DFT results

MnFe5Ni2 (P42/mmc) by SOGGA (remark: another spin order may be lower) → total magnetic moment 17.37 μB per formula unit
RbNaThF6 (P-3) by r²SCAN → magnetic moment 0.00 μB/formula unit
Rb2H2TeO5 (P-1) by r²SCAN → magnetic moment 0.00 μB/formula unit
Li15Ta16O48 (R3) by r²SCAN → magnetic moment 1.00 μB/formula unit
YBCO (Ba2YCu3O7) by RPBE → total magnetic moment 0.00 μB per formula unit
RuBi2Sb2I2 (Cm) by optB86b-vdW → net moment per formula unit 0.00 μB
Sr23AgZr4O32 (Cmmm) by PBE0 (remark: the magnetic order is undecided) → magnetic moment per formula unit 1.00 μB
FeSbS4 (P-6m2) by GGA-PBEsol (remark: another spin order may be lower) → total spin moment 1.66 μB per formula unit
RbBaZrTaO6 (Cmcm) by r²SCAN → total spin moment 0.00 μB/formula unit
V2CH (I41/amd) by r²SCAN → magnetic moment 0.00 μB/formula unit
TiNb3W2O7 (Pmmm) by r²SCAN → magnetic moment per formula unit 0.00 μB
ScTa3N6 (C2/m) by r²SCAN → net moment 0.00 μB/formula unit
AlHfO2N (Pnma) by HSE → magnetic moment per formula unit 0.00 μB
Tl2NpI2Cl4 (C2/m) by r²SCAN+rVV10 → total magnetic moment per formula unit 3.00 μ_B
β-Ge3N4 (P63/m) by HSE → net moment per formula unit 0.00 μB
MnO(OH) (Cm) by r²SCAN+rVV10 → total spin moment per formula unit 0.00 μB
Zr3AuZn8 (R3m) by r²SCAN → total magnetic moment per formula unit 1.69 μB
SrAl2 (Imma) by r²SCAN → net magnetic moment 0.00 μB per formula unit
ScVSe2Te2 (P-6m2) by rVV10 (remark: another spin order may be lower) → net magnetic moment 1.15 μB/formula unit
NaBe2CrO4 (R-3m) by r²SCAN+U → net magnetic moment 0.00 μB per formula unit
UOs2 (Fd-3m) by PBEsol+SOC (remark: doubtful) → net moment per formula unit 0.08 μB
hexagonal Mn5Si3 (P63/mcm) by OFR2 → total magnetic moment 12.01 μB per formula unit
RaIrSb (P213) by GGA-PBEsol → total spin moment 0.00 μB per formula unit
Co2Pt (Pnma) by SOGGA → net magnetic moment 3.87 μB/formula unit
Nb3W2Si3C (P4/mmm) by r²SCAN+rVV10 → net magnetic moment 0.00 μB/formula unit
Na3InO3 (P-1) by HSE → magnetic moment 0.00 μB/formula unit
KInS2 (C2/c) by r²SCAN → total spin moment 0.00 μB/formula unit
Li2ZrN2 (P63mc) by r²SCAN → net magnetic moment 0.00 μB per formula unit
La2Zn (I4/mmm) by GGA-PBEsol → net magnetic moment 0.00 μB per formula unit
La3SbN2 (P21/m) by r²SCAN+rVV10 → total magnetic moment 0.00 μB/formula unit
V4Fe5Ga (P4/mmm) by WC (remark: other calculations of this phase find no net moment) → net magnetic moment 2.33 μB/formula unit
Rb2SeCl4 (P4/mmm) by r²SCAN+rVV10 → total spin moment 0.00 μB per formula unit